First-principles data

compound & symmetry & functional & result \\
\hline
Cd$_{6}$S$_{2}$Se$_{3}$Te & Cm & LDA & unit cell volume (Z = 2) 657.6 Å³ \\
Ca$_{2}$Zn$_{17}$ & R$\bar{3}$m & r2SCAN & conventional cell volume (hexagonal axes, Z = 3) 900.0 Å³; volume per atom 15.79 Å³ \\
TiNi$_{2}$ & Fd$\bar{3}$m & PBEsol & cell volume V 289.8 Å³; number of atoms in the cell 24 \\
ZnF2 & Pa-3 & r2SCAN+rVV10 & unit cell volume 124.7 Å³; number of formula units Z 4 \\
TiHf$_{2}$NbC$_{4}$ & Pmm2 & PBEsol & unit cell volume (8 atoms) 90.77 Å³ \\
Heusler TiCo$_{2}$Sn & - & BLYP & cell volume V (Z = 4) 235.9 Å³ \\
Ni4Sn5Ge3 & P-43m & PET-OMat-S (machine-learned potential) & unit cell volume 226.9 Å³; number of atoms in the cell 12 \\
CsKMo3O10 & Pnma & r2SCAN+U+rVV10 & volume of the conventional unit cell (60 atoms) 958.2 Å³ \\
AgSb2Sn & P4mm & r2SCAN-L & volume of the unit cell (Z = 1) 100.1 Å³; volume per atom 25.02 Å³ \\
Mo$_{2}$WSi$_{3}$C$_{6}$ & P3m1 & vdW-DF3-opt1 & volume of the conventional unit cell (Z = 1) 138.4 Å³ \\
Ta$_{2}$RuV$_{2}$N$_{5}$ & P3m1 & HSE06 & unit-cell volume (10 atoms) 96.74 Å³ \\
RbHfON & R3m & r2SCAN+rVV10 & unit cell volume (hexagonal axes, Z = 3) 183.1 Å³ \\
LaSc$_{3}$P$_{4}$ & Cmmm & r2SCAN & conventional cell volume (16 atoms) 337.9 Å³ \\
CuGaP$_{2}$Se$_{6}$ & P$\bar{3}$1c & rev-vdW-DF2 & unit cell volume 449.2 Å³; number of formula units Z 2 \\
Pt$_{2}$Sc$_{2}$O$_{7}$ & C2/c & r2SCAN & volume of the unit cell (44 atoms) 543.0 Å³; volume per atom 12.34 Å³ \\
MgAgInSn & Cm & r2SCAN & cell volume V 192.4 Å³; number of formula units Z 2; volume per atom 24.05 Å³ \\